Computed values

crystal & symmetry & system & theory & remark & result \\
\hline
As2 K2 O8 Zr1 & P-3 & - & r2SCAN & - & potassium electric field gradient (Vzz) -2.47 ×10²¹ V/m²; (Vxx − Vyy)/Vzz at the K site 0.00; absolute value of eQV_zz/h at the potassium nucleus 3.60 MHz; frequency of the uppermost K NQR line 1.80 MHz; zirconium electric field gradient (Vzz) -0.79 ×10²¹ V/m²; (Vxx − Vyy)/Vzz at the Zr site 0.00 \\
PtSe2Br6 & P-1 & - & rVV10 & - & lowest optical phonon frequency at Γ (imaginary shown as negative) 37.50 cm^-1 \\
Cu2 Ge1 Mg1 Se4 & I-42m & temperature: 300 K & r2SCAN & - & median heat-carrier MFP 120 nm; v_median of heat-carrying phonons 2.2 km/s; median phonon scattering time for heat-carrying modes 52 ps \\
F7 K3 Mg2 & I4/mmm & biaxial ε∥ = -1%, (001) plane & PET-OMAD-S (machine-learned potential) & - & strain energy per atom 1.115 meV/atom; avg. in-plane stress (+ = tension) -1.313 GPa \\
KHSO5·H2O & C2/c & - & r2SCAN+rVV10 shifted to the HSE06 gap & - & nc(589 nm) 1.49; index of refraction for a-polarized light (589 nm) 1.54; index of refraction along b at a wavelength of 589 nm 1.56 \\
C3H5N9 & P-1 & biaxial ε∥ = -2%, (001) plane & HSE06+BSE & - & binding energy E_bind of the lowest momentum-direct exciton 1.516 eV; E_opt (first bright exciton) 3.678 eV; RI at 589 nm (incl. excitons) 1.786 \\
Cl4 Cs1 O1 Ta1 & C2 & - & r2SCAN+rVV10 & - & convex hull distance ΔE_hull 25 meV/atom; E_coh 4.66 eV atom⁻¹; crystallographic density Dx 4.38 g/cm^3; SOC-corrected formation energy -2.201 eV atom⁻¹ \\
magnesium germanium phosphide & I-42d & biaxial ε∥ = +3%, (001) plane & PBEsol & - & energy at which optical absorption first reaches 10 per micrometre 2.066 eV; R(589 nm) 40.72 %; refractive index at 589 nm 4.441; imaginary refractive index (589 nm) 0.600; refractive index at 193 nm 1.371; imaginary refractive index (193 nm) 2.539 \\
Mg2 O8 Ti3 & P63mc & magnesium monovacancy (VMg), growth environment in which the defect forms most readily, lattice site 2b (1/3, 2/3, 0) & r2SCAN with HSE06 band edges & - & formation energy ΔEf with the Fermi level at the center of the bandgap 1.98 eV \\
K1 Na1 Te1 & Pnma & strontium on the potassium site (SrK), in the growth environment that most promotes this defect & r2SCAN+rVV10 with HSE06 band edges & further charges may be stable & formation energy E_f of the defect with charge +1 for a Fermi level at the top of the valence band -1.92 eV; formation energy E_f of the defect with charge 0 for a Fermi level at the top of the valence band 0.92 eV \\
Ga2 Mn1 Rh3 & P-3m1 & udud magnetic order & PBEsol & - & maximum local spin moment 3.584 μ_B; density of states within about 0.4 eV of the Fermi energy 0.393 states/eV per atom \\
SrBeI4 & P21/m & - & r2SCAN+rVV10 & - & average volume per atom 38.5 Å³ per atom \\
α-BaZn2As2 & - & - & HSE06 with spin–orbit coupling & - & σ/τ at zero doping and T = 600 K 0.0029 ×10¹⁸ per Ω m s; σ/τ at zero doping and T = 900 K 0.057 ×10¹⁸ per Ω m s \\
monoclinic zirconium dioxide & P21/c & tantalum on the zirconium site complexed with strontium on the zirconium site (TaZr–SrZr) & r2SCAN & the host may rearrange around Sr_Zr–Ta_Zr(+1) & transition level (+/-) above Ev 0.32 eV \\
NbFeIrGa & F-43m & - & r2SCAN & - & average Bader volume per Nb atom 12.7 Å3; average Bader volume per Fe atom 12.2 Å3; average Bader volume per Ir atom 20.5 Å3; average Bader volume per Ga atom 12.4 Å3 \\
Cr1 Si3 Ti4 & I4/mcm & - & r2SCAN & - & plasma frequency 2.00 eV; vF,rms 2.09 ×10⁵ m/s; ρλ 27.9 ×10⁻¹⁶ Ω m²; ωp,min 1.75 eV; plasma frequency along the direction where it is highest 2.43 eV; ρλ along the most favorable axis 20.2 ×10⁻¹⁶ Ω m² \\